Calculated properties

ordered RaSr₀.₅Ca₀.₅Br₄ in C2/m was studied in DFT (r2SCAN), where its shortest Sr–neighbor distance in the first coordination shell equals 3.127 Å and its maximum first-shell Sr–neighbour separation r_max equals 3.285 Å.